Computed values

With r²SCAN, we obtain for 2H-NaTaS$_{2}$ a unit cell volume of 141.3 Å³ and a number of atoms in the cell of 8. Calculations on CaTaO$_{3}$ (space group P4/mbm) with N12 yield a unit cell volume (10 atoms) of 120.6 Å³ and a volume per atom of 12.06 Å³. With GGA-PBEsol, we obtain for Pb$_{3}$UO$_{6}$ (space group C2/c) a unit cell volume of 1417 Å³, a number of atoms in the cell of 80 and a volume per atom of 17.71 Å³. Calculations on MnAlSi (space group I4mm) with GGA-PBEsol yield a unit cell volume of 71.39 Å³, a number of formula units Z of 2 and a volume per atom of 11.90 Å³. Calculations on Rb2TiSe3 (space group Cmcm) with r2SCAN+rVV10 yield a cell volume V (Z = 4) of 754.6 Å³. Calculations on LuOCl (lutetium oxide chloride) (space group P4/nmm) with GGA-PBEsol yield a cell volume V (6 atoms) of 93.85 Å³. With MS2, we obtain for pyrite-type osmium(IV) sulfide a cell volume of 177.1 Å³ and a number of formula units Z of 4. Calculations on Bi2Te3-type In2Te3 (space group R-3m) with DFT-LDA yield a unit cell volume (hexagonal axes) of 437.2 Å³, a number of formula units Z of 3 and a volume per atom of 29.15 Å³.